{"compound": "BaCuScTe2Se", "space_group": "Cmcm, orthorhombic", "system": "K substituting for Ba, in the growth that favours it most", "method": "r2SCAN+rVV10 with HSE06 band edges", "formation energy (EF = Eg/2) [eV]": -0.10}
{"compound": "rock-salt cadmium sulfide", "system": "Ni substituting for Cd, in the growth that favours it most", "method": "r2SCAN with HSE06 band edges", "formation energy (EF = Eg/2) [eV]": 0.62}
{"compound": "CdZnSe2", "space_group": "P3m1", "system": "Cd vacancy, in the growth that favours it most", "method": "r2SCAN+rVV10 with HSE06 band edges", "remark": "further charges may be stable", "formation energy (EF = Eg/2) [eV]": 1.19}
{"compound": "CuMg2GaSe4", "space_group": "I-42m", "system": "N on Se's site, in the growth that favours it most", "method": "r2SCAN with HSE06 band edges", "remark": "further charges may be stable", "formation energy (EF = Eg/2) [eV]": 2.15}
{"compound": "ordered In0.125Ga0.875As", "space_group": "F-43m, cubic", "system": "Fe substituting for Ga, site 24g at 0.0 0.25 0.25, in the growth that favours it most", "method": "r2SCAN with HSE06 band edges", "formation energy (EF = Eg/2) [eV]": 0.85}
{"compound": "Ba(PF6)F", "space_group": "P-1, triclinic", "system": "F vacancy, site 2i at 0.28 0.59 0.59, in the growth that favours it most", "method": "r2SCAN with HSE06 band edges", "formation energy (EF = Eg/2) [eV]": 0.55}
{"compound": "Ga2SiS", "space_group": "I-42d, tetragonal", "system": "interstitial H, in the growth that favours it most", "method": "r2SCAN with HSE06 band edges", "formation energy (EF = Eg/2) [eV]": 1.62}
{"compound": "ordered AgTe0.5S1.5", "space_group": "Cc, monoclinic", "system": "Ag vacancy, site 4a at 0.0 0.28 0.46, in the growth that favours it most", "method": "r2SCAN with HSE06 band edges", "remark": "further charges may be stable", "formation energy (EF = Eg/2) [eV]": 0.20}
{"compound": "2-MnP4", "space_group": "P-1", "system": "Se on P's site, site 2i at 0.3 0.65 0.42, in the growth that favours it most", "method": "r2SCAN with HSE06 band edges", "remark": "further charges may be stable", "formation energy (EF = Eg/2) [eV]": 1.19}
{"compound": "scheelite-type CaMoO4", "space_group": "I41/a", "system": "interstitial Ca, in the growth that favours it most", "method": "r2SCAN with HSE06 band edges", "remark": "further charges may be stable", "formation energy (EF = Eg/2) [eV]": 1.27}
{"compound": "sulvanite-type copper niobium sulfide", "system": "W substituting for Nb, in the growth that favours it most", "method": "r2SCAN with HSE06 band edges", "formation energy (EF = Eg/2) [eV]": 0.30}
{"compound": "MgCuP", "space_group": "Pnma, orthorhombic", "system": "C substituting for P, in the growth that favours it most", "method": "r2SCAN with HSE06 band edges", "formation energy (EF = Eg/2) [eV]": 2.92}